r2SCAN meta-GGA predicts that a self-trapped electron in Ba3ZnON2 (space group P4/mmm) (remark: no self-trapped carrier was found) has a trapping energy of 0.00 eV.

r2SCAN meta-GGA gives a hole trapped by its own lattice distortion in tetragonal CdP<sub>2</sub> (remark: no self-trapped carrier was found) a trapping energy of 0.00 eV.

r2SCAN+rVV10 predicts that a hole trapped by its own lattice distortion in Ca<sub>5</sub>Sn<sub>2</sub>As<sub>6</sub> (space group Pbam) (remark: no self-trapped carrier was found) has a trapping energy of 0.00 eV.

r2SCAN meta-GGA predicts that a self-trapped electron polaron in Ca<sub>3</sub>MgO<sub>4</sub> (space group Cmmm) (remark: no self-trapped carrier was found) has a trapping energy of 0.00 eV.

r2SCAN meta-GGA predicts that a hole trapped by its own lattice distortion in K<sub>2</sub>Pb(OH)<sub>6</sub> (space group R-3) has a trapping energy of 0.84 eV, a level above valence band of 2.75 eV, a distortion energy of 1.91 eV and a hopping barrier of 0.38 eV.

r2SCAN+rVV10 predicts that a self-trapped hole in Cu2InAlTe4 (space group I-42m) (remark: no self-trapped carrier was found) has a trapping energy of 0.00 eV.

r2SCAN+rVV10 predicts that a self-trapped electron polaron in C<sub>13</sub>H<sub>20</sub>N<sub>2</sub>O (space group P-1) has a trapping energy of 0.85 eV, a level below conduction band of 3.07 eV, a distortion energy of 2.22 eV and a hopping barrier of 0.58 eV.

r2SCAN meta-GGA predicts that a self-trapped electron in Fe3Al2Si3 (space group P-1) (remark: no self-trapped carrier was found) has a trapping energy of 0.00 eV.